r²SCAN+rVV10 gives CsCu2PuCl8 (P-3m1) a site moments (Cu) of -0.39 μB and a site moments (Pu) of 4.04 μB.
r²SCAN gives Ba2CaPdO6 (Fm-3m) a site moments (Pd) of 0.51 μB and a site moments (O) of 0.21 μB.
r²SCAN+rVV10 predicts that PuI2Br (Immm) has a site moments (Pu) of 4.83 μB, a site moments (I) of -0.05 μB and a site moments (Br) of -0.03 μB.
r²SCAN gives CoRhPt2 (Cmmm) a site moments (Co) of 2.27 μB, a site moments (Rh) of 0.50 μB and a site moments (Pt) of 0.31 μB.
r²SCAN+rVV10 gives Rb2PaPuSe4 (P2/m) a site moments (Pa) of 1.24 μB and a site moments (Pu) of 5.12 μB.
r²SCAN predicts that FeCo3 (P4/nmm) has a site moments (Fe) of 2.99 μB.
r²SCAN+rVV10 predicts that Ga2CrTe4 (P-3m1) has a site moments (Cr) of 3.59 μB.
r²SCAN predicts that Na3TcO4 (P2/c) has a site moments (Tc) of 1.04 μB.